First-principles data

Within r2SCAN+SOC, Zn substituting for Nb (12-fold site) in B2Nb3 in P4/mbm, tetragonal (sublattice concentration 1/18) is found to have a density of states within about 0.4 eV of the Fermi level of 0.314 states/eV per atom.
CaMgSeS in Amm2 (-2.4% uniaxial strain along [010]) was studied in rSCAN, where its calculated smallest direct gap equals 3.160 eV.
Within DFT (r2SCAN), MnS4Yb2 thiospinel is found to have a mean Bader basin volume (Yb) of 14.3 Å³, a mean Bader basin volume (Mn) of 14.5 Å³ and a mean Bader basin volume (S) of 30.1 Å³.
Br8PaPbTl2 in P2/m, monoclinic was studied in r2SCAN+rVV10, where its nearest neighbours (Pa–Br) equals 2.76 Å, its nearest neighbours (Pb–Br) equals 2.95 Å and its nearest neighbours (Tl–Br) equals 3.12 Å.
AgCl6Na2Tl in R3, rhombohedral was studied in r2SCAN+rVV10, where its formation energy equals -1.37 eV per atom.
Within DFT (r2SCAN), Fe5GaPt6 in Immm, orthorhombic is found to have a nearest neighbours (Fe–Pt) of 2.60 Å, a nearest neighbours (Pt–Ga) of 2.62 Å and a nearest neighbours (Fe–Fe) of 2.69 Å.
Within hybrid DFT (HSE06), Br6Na2Pa in P42/mnm, tetragonal is found to have a calculated least direct gap of 3.38 eV.
Within hybrid DFT (HSE06), the Mg self-interstitial in MgNa6S4 in P63mc, hexagonal (remark: further charges may be stable) is found to have a transition level above valence band (+2/0) of 3.25 eV and a transition level below conduction band (+2/0) of 0.31 eV.
Within DFT (r2SCAN), a (111)-oriented cubic double perovskite barium magnesium rhenium oxide surface (BaO3-terminated, with Re beneath) is found to have a work function of 2.50 eV.
δ-NbN (100)/NdHg (110), lattice match 2 was studied in r2SCAN+rVV10, where its work of separation equals 1.82 J/m², its shortest distance across equals 2.51 Å and its contact potential equals -0.410 eV.
Within HSE06+BSE, FrCsAgGaF6 in F-43m is found to have a binding energy of the lowest direct exciton of 2.130 eV and a refractive index at 589 nm with excitons of 1.627.
Within DFT (r2SCAN), O8RbTaV2 in Pnma, orthorhombic is found to have an elastic constant (C44) of 11.2 GPa, an elastic constant (C55) of 24.2 GPa and an elastic constant (C66) of 8.3 GPa.